Computed values

GFN1-xTB (tight binding) predicts that InGa2Al3P6 (P31m) has a cell volume of 268.8 Å³ and a number of atoms in the cell of 12.

PBEsol gives Cu2InAlTe4 (I-42m) a cell volume (16 atoms) of 450.4 Å³.

r2SCAN gives RbInI2 (C2/c) a cell volume V of 754.5 Å³ and a number of formula units Z of 4.

GAM predicts that Ag2UF6 (P-62m) has a unit cell volume of 134.4 Å³ and a number of formula units Z of 1.

PET-OMat-S (machine-learned potential) gives AgGaSTe (Aem2) a cell volume (32 atoms) of 859.8 Å³ and a volume per atom of 26.87 Å³.

HSE06 gives cubic double perovskite strontium aluminum tantalate a unit cell volume (Z = 4) of 470.8 Å³.

r2SCAN+U gives Cu4VO4 (C2/c) a cell volume of 823.7 Å³, a number of atoms in the cell of 72 and a volume per atom of 11.44 Å³.

r2SCAN gives LiSr2CuBi2 (P-6m2) a cell volume V of 170.6 Å³, a number of formula units Z of 1 and a volume per atom of 28.43 Å³.